Formula, Space group, Theory, Result
monoclinic InGeS₃, No. 12, rVV10, conventional cell volume 469.7 Å³; number of formula units Z 4
cubic Sc₄MnRh₆Si₆, No. 229, DFT (r2SCAN), conventional cell volume (34 atoms) 524.3 Å³
monoclinic CuNi₄O₈, No. 8, r2SCAN+U, conventional cell volume (26 atoms) 247.3 Å³
Zr4IrAl, I422, DFT (r2SCAN), conventional cell volume 243.5 Å³; number of formula units Z 2
hexagonal MgZrAu, No. 189, DFT (PBEsol), conventional cell volume (Z = 3) 175.3 Å³
tetragonal strontium dicarbide, -, hybrid DFT (HSE06), conventional cell volume (6 atoms) 114.5 Å³
Al6Ge5, R-3c, DFT (r2SCAN), "conventional cell volume (hexagonal axes, Z = 6) 1326 Å³"
trigonal GaAlBP₃, No. 156, MS1, conventional cell volume 104.8 Å³; number of atoms in the cell 6
RhNi2AgAl4, P4/mmm, PET-OMat-S (machine-learned potential), conventional cell volume (Z = 1) 108.2 Å³
orthorhombic ZnZr₃, No. 25, DFT (PBEsol), conventional cell volume (4 atoms) 80.77 Å³
rhombohedral H₃SBr, No. 160, PET-OMAD-S+D3(BJ) (machine-learned potential), "conventional cell volume (hexagonal axes, 15 atoms) 215.4 Å³"
orthorhombic KAc₂SbTe₅, No. 25, r2SCAN+rVV10, conventional cell volume 317.6 Å³; number of formula units Z 1
NaTiSe4, P21/c, DFT (PBEsol), conventional cell volume (48 atoms) 1133 Å³
trigonal TiNb₃CN₃, No. 156, PET-OMAD-S (machine-learned potential), conventional cell volume (Z = 1) 84.05 Å³
Au8S, Immm, MACE-MPA-0 (machine-learned potential), conventional cell volume 354.6 Å³; number of formula units Z 2
ZrS2, Pa-3, DFT (r2SCAN), conventional cell volume 254.6 Å³; number of formula units Z 4; volume per atom 21.21 Å³